RbCd(SO4)2 (space group P-3)
functional: DFT-r2SCAN
mean Bader basin volume V_Bader of Rb: 26.6 Å^3
mean Bader basin volume V_Bader of Cd: 13.9 Å^3
mean Bader basin volume V_Bader of S: 3.6 Å^3
mean Bader basin volume V_Bader of O: 16.5 Å^3

β-CrPO4 (space group Cmcm)
functional: r2SCAN+U
conduction-band density-of-states effective mass: 6.6 m_0
effective density of states at the conduction band edge at 300 K: 4.2e+20 cm⁻³
CB1–CB2 separation within the CBM spin channel: 0.00 eV
hole mass: 7.1 m_0
m*_DOS,h: 9.9 m_0
effective valence band density of states (300 K): 7.8e+20 cm⁻³

orthorhombic lead bismuth niobate
functional: DFT-r2SCAN
remark: signs depend on the cell's orientation
piezoelectric coefficient d15: 46.3 pC/N
piezoelectric coefficient d24: 390 pC/N
piezoelectric coefficient d31: -8.7 pC/N
piezoelectric coefficient d32: 18.2 pC/N
piezoelectric coefficient d33: 42.6 pC/N

Y2AgSe(001) slab (space group Cmcm), 4.1 Å thick film
functional: DFT-HSE06
remark: doubtful: it includes the strain energy of another functional's geometry
surface energy γ: 1.01 J/m²